First-principles data

Within HSE06, W on Hf's site next to Y on Zr's site in HfZrO4 in Pc (an ordered alloy) (remark: some electrons of W_Hf–Y_Zr(-7) may be the host's own; W_Hf–Y_Zr(-7) may not be converged) is found to have a metastable (-6/-7) defect level above the top of the valence band of 5.39 eV and a metastable (-6/-7) defect level below the bottom of the conduction band of 0.19 eV.
PtYBa2O6 in Fm-3m was studied in r2SCAN, where its second-order elastic constant C11 equals 291 GPa, its second-order elastic constant C12 equals 77.1 GPa and its second-order elastic constant C44 equals 62.3 GPa.
Within r2SCAN, EuOF in R-3m is found to have a highest spin moment in any atom-centred sphere of 5.96 Bohr magnetons.
Within r²SCAN+rVV10, hafnium lutetium aluminum oxynitride glass (Lu/(Hf+Lu+Al) = 0.38, Al/(Hf+Lu+Al) = 0.12, N/(N+O) = 0.5) (remark: a learned potential made the glass) is found to have a minimum thermal conductivity at room temperature (Cahill-Pohl model) of 0.84 W/(m·K), a Cahill minimum lattice thermal conductivity κ_min at high temperature of 0.92 W/(m·K), a longitudinal sound velocity vl of 4.62 km s⁻¹ and a shear-wave velocity VS of 2.39 km s⁻¹.
Within r2SCAN, Ac2O3 in C2/m (temperature: 300) is found to have a phonon thermal conductivity κph in the direction where it is highest, from the Boltzmann equation with r2SCAN at room temperature of 1.99 W/(m·K), a r2SCAN-BTE orientationally averaged lattice thermal conductivity at room temperature in the isotopically pure limit of 1.62 W/(m·K), a relative weight of four-phonon processes in the scattering of heat-conducting phonons at room temperature (r2SCAN Boltzmann transport) of 21.1 %, a phonon mean-free-path at a normalised accumulated thermal conductivity of 0.5 at room temperature (Peierls–Boltzmann equation, r²SCAN) of 6.9 nm, a κ_lat along the a axis at room temperature from the phonon Boltzmann equation in r2SCAN of 1.31 W/(m·K) and a κ_lat,b (300 K, BTE, r2SCAN) of 1.99 W/(m·K).
GaPSe4 in P-42c was studied in DD-RSH-CAM, where its calculated max. energy gap near EF equals 2.746 eV and its calculated HOMO-LUMO gap equals 2.746 eV.
NiPdF10 in P-1 was studied in rev-vdW-DF2, where its mean interatomic distance between nickel and its 6 nearest neighbouring atoms equals 1.849 Å.
LiInSi2O6 in C2/c (at 300 K) was studied in r2SCAN, where its cubic anharmonic force as a percentage of the harmonic force at classical thermal displacements equals 14, its percent of heat-carrying phonon scattering due to four-phonon processes equals 10 and its percentage contribution of tunneling to thermal conductivity equals 6.
V2O2CN2 in P-3m1 (at 300 kelvin) was studied in r2SCAN, where its frequency at 50% cumulative lattice thermal conductivity for 100 nm grains equals 157 cm-1 and its frequency at 90% cumulative lattice thermal conductivity for 100 nm grains equals 294 cm-1.
ZnPt2Sc in Fmmm was studied in r2SCAN, where its density of states within about 0.4 eV of the Fermi energy equals 0.291 states/eV per atom.
Sr3CaCu2O6 in Cm (at 300 K) was studied in r2SCAN, where its a-axis lattice thermal conductivity of a single 100 nm grain equals 3.5 W/(m·K), its lattice thermal conductivity κL of an individual 100 nm crystallite along the b axis equals 5.0 W/(m·K) and its intragrain lattice thermal conductivity along c for a grain size of 100 nm equals 3.4 W/(m·K).
Pt4Ni4Mn in I4/mmm was studied in r2SCAN, where its average interband ε₂ between 800 and 2500 nm equals 45.
pyrite-type CoSe2 was studied in r2SCAN, where its spin moment per Co atom equals 1.12 Bohr magnetons.
Na2PSe2S in C2/m was studied in r²SCAN+rVV10, where its formation enthalpy equals -0.89 eV atom⁻¹.
Within r2SCAN, Na4Ge2S5 in P-1 is found to have a formation enthalpy of -1.04 eV atom⁻¹.
Within r2SCAN, Sn2TiO4 in P4_2/mbc is found to have a STH level depth of 0.74 eV, a stabilisation energy of the self-trapped hole relative to the delocalised hole of 0.21 eV and a STH level depth on oxygen of 0.00 eV.
Ni12Li2P7 in P-6 was studied in r2SCAN, where its mean net atomic charge of Li from Bader analysis equals 0.89 e, its mean net atomic charge of Ni from Bader analysis equals 0.15 e and its mean net atomic charge of P from Bader analysis equals -0.52 e.
ordered MgIn0.5Ga0.5 in P4/mmm was studied in r2SCAN, where its shortest Mg–Ga bond length equals 3.06 Å and its shortest Mg–In bond length equals 3.06 Å.
Within r²SCAN + spin-orbit coupling, holes in In2CaAs2 in R-3m (remark: The undoped crystal's own electrons and holes change the coefficient by 10 μV/K or more up to 10¹⁸ per cm³ at 600 K and up to 10¹⁹ at 900 K, and the second set's often at heavier doping and lower temperature too. Those values hang on the gap, and on giving electrons and holes the same relaxation time. r2SCAN usually makes a gap too narrow. HSE06 gives these bands a gap of 0.44 eV) is found to have a largest ratio of power factor to scattering time at room temperature of 3.5 ×10¹⁰ W/(m K² s), a largest ratio of power factor to scattering time at 600 K of 8.6 ×10¹⁰ W/(m K² s) and a largest ratio of power factor to scattering time at 900 K of 14 ×10¹⁰ W/(m K² s).
Within DD-RSH-CAM with spin-orbit coupling, NbRb3TeS3 in F-43m is found to have a calculated smallest vertical gap relative to the band gap Eg, both from DD-RSH-CAM of 0.00 eV.
N on S's site in BiAl2S4 in P4/nnc (in the growth that favours it most) was studied in r²SCAN with HSE06 band edges (remark: further charges may be stable), where its formation energy E_f of the defect with charge +1 for a Fermi level at the top of the valence band equals 1.95 eV and its formation energy E_f of the defect with charge -1 for a Fermi level at the top of the valence band equals 3.55 eV.
Within r2SCAN, AlCu2BS4 in I-4 (at 300 kelvin) is found to have a cubic anharmonic force as a percentage of the harmonic force at classical thermal displacements of 17, a percent of heat-carrying phonon scattering due to four-phonon processes of 10 and a percentage contribution of tunneling to thermal conductivity of 2.
BaCrF4 in I4/mcm was studied in HSE06, where its calculated smallest valence-to-conduction band separation at the same k-point equals 5.02 eV.
Within MS0, Cu3K2Ge5O14 in P-1 is found to have a maximum atom-resolved spin moment of 0.706 Bohr magnetons.